{"formula": "BiSc4Se3", "sg": "Pmmm, orthorhombic", "xc": "DFT-PBEsol", "volume of the unit cell (8 atoms) [Å³]": 170.5}
{"formula": "TiBrCl", "sg": "P4/nmm", "xc": "SevenNet-l3i5 (machine-learned potential)", "volume of the unit cell (6 atoms) [Å³]": 139.1}
{"formula": "Pb2ZrTiO6", "sg": "Amm2, orthorhombic", "xc": "SevenNet-l3i5 (machine-learned potential)", "volume of the unit cell (20 atoms) [Å³]": 289.8}
{"formula": "TiPtZn", "sg": "P-3m1, trigonal", "xc": "TM", "volume of the unit cell [Å³]": 90.21, "number of atoms in the cell": 6}
{"formula": "BSeCl", "sg": "Amm2", "xc": "PET-OMAD-S+D3(BJ) (machine-learned potential)", "remark": "doubtful: it relaxed to a cell whose proportions differ from the given one's by over 8%", "volume of the unit cell [Å³]": 134.4, "number of atoms in the cell": 6, "volume per atom [Å³]": 22.40}
{"formula": "Ta2NbW2Re4", "sg": "I4/mmm", "xc": "DFT-r2SCAN", "volume of the unit cell (18 atoms) [Å³]": 287.8, "volume per atom [Å³]": 15.99}
{"formula": "TaAl5", "sg": "P6322, hexagonal", "xc": "PET-OMat-S (machine-learned potential)", "volume of the unit cell (12 atoms) [Å³]": 195.7}
{"formula": "KReN2", "sg": "P63/mmc, hexagonal", "xc": "DFT-r2SCAN", "volume of the unit cell [Å³]": 95.52, "number of atoms in the cell": 8}
{"formula": "La3ScAl4O12", "sg": "Im-3m, cubic", "xc": "MACE-MPA-0 (machine-learned potential)", "volume of the unit cell [Å³]": 429.7, "number of formula units Z": 2}
{"formula": "Mn5Co24", "sg": "I-43m, cubic", "xc": "DFT-r2SCAN", "volume of the unit cell [Å³]": 655.4, "number of atoms in the cell": 58}
{"formula": "Ga4AlSb2As3", "sg": "Imm2, orthorhombic", "xc": "DFT-r2SCAN", "volume of the unit cell [Å³]": 504.1, "number of atoms in the cell": 20, "volume per atom [Å³]": 25.21}
{"formula": "ZrTi2Ru", "sg": "P4mm", "xc": "DFT-PBEsol", "volume of the unit cell (Z = 1) [Å³]": 66.91}
{"formula": "LaCuC2", "sg": "Cmcm, orthorhombic", "xc": "DFT-r2SCAN", "volume of the unit cell [Å³]": 225.0, "number of formula units Z": 4}
{"formula": "NbAg", "sg": "P4/nmm, tetragonal", "xc": "MACE-MPA-0 (machine-learned potential)", "volume of the unit cell (8 atoms) [Å³]": 145.9}
{"formula": "SrYGa", "sg": "I4/mmm, tetragonal", "xc": "DFT-HSE06", "volume of the unit cell [Å³]": 393.2, "number of atoms in the cell": 12}
{"formula": "KBa2AlO4", "sg": "P213, cubic", "xc": "DFT-r2SCAN", "volume of the unit cell [Å³]": 566.1, "number of formula units Z": 4, "volume per atom [Å³]": 17.69}
{"formula": "LiBiGe3Te5", "sg": "R3m, rhombohedral", "xc": "r2SCAN+D4", "volume of the unit cell (hexagonal axes) [Å³]": 855.0, "number of formula units Z": 3}
{"formula": "WB2", "sg": "R-3m", "xc": "HISS", "volume of the unit cell (hexagonal axes) [Å³]": 84.23, "number of atoms in the cell": 9}
{"formula": "BaAuIn2Si", "sg": "I4mm", "xc": "MS2", "volume of the unit cell [Å³]": 246.7, "number of formula units Z": 2}
{"formula": "TiNbAl6", "sg": "Cmmm, orthorhombic", "xc": "DFT-PBEsol", "volume of the unit cell (Z = 2) [Å³]": 250.0, "volume per atom [Å³]": 15.63}
{"formula": "Hf4MnFe3", "sg": "P4/mmm, tetragonal", "xc": "DFT-PBEsol", "volume of the unit cell [Å³]": 118.8, "number of formula units Z": 1}
{"formula": "TiNbRu2", "sg": "Fm-3m", "xc": "PET-MAD-S 1.6 (machine-learned potential)", "volume of the unit cell (16 atoms) [Å³]": 245.7}
{"formula": "Sc4ZnC2Sb", "sg": "P-6m2, hexagonal", "xc": "DFT-r2SCAN", "volume of the unit cell (8 atoms) [Å³]": 140.1}
{"formula": "ZrNF", "sg": "P-3m1, trigonal", "xc": "r2SCAN+rVV10", "volume of the unit cell (6 atoms) [Å³]": 87.24, "volume per atom [Å³]": 14.54}
{"formula": "PdPbF6", "sg": "R-3m, rhombohedral", "xc": "PET-MAD-S 1.6 (machine-learned potential)", "volume of the unit cell (hexagonal axes, 24 atoms) [Å³]": 322.8, "volume per atom [Å³]": 13.45}
{"formula": "half-Heusler ScNiBi", "xc": "DFT-r2SCAN", "volume of the unit cell [Å³]": 240.8, "number of formula units Z": 4, "volume per atom [Å³]": 20.07}
{"formula": "Nb10Pb7", "sg": "P-31m, trigonal", "xc": "r2SCAN+SOC", "volume of the unit cell [Å³]": 359.0, "number of formula units Z": 1}
{"formula": "Pb2Cu(BO3)2", "sg": "C2/m, monoclinic", "xc": "r2SCAN+rVV10", "volume of the unit cell (22 atoms) [Å³]": 270.8}
{"formula": "ThAsTe2", "sg": "Cmcm", "xc": "r2SCAN+rVV10", "volume of the unit cell (16 atoms) [Å³]": 459.5}
{"formula": "NiAg", "sg": "R-3m, rhombohedral", "xc": "EAM (force field)", "volume of the unit cell (hexagonal axes) [Å³]": 87.31, "number of atoms in the cell": 6, "volume per atom [Å³]": 14.55}
{"formula": "Ca4PbSeI2", "sg": "P2/m, monoclinic", "xc": "optB88-vdW", "volume of the unit cell (8 atoms) [Å³]": 266.6}
{"formula": "MnU2N2", "sg": "I4/mmm", "xc": "DFT-r2SCAN", "volume of the unit cell (Z = 2) [Å³]": 151.6}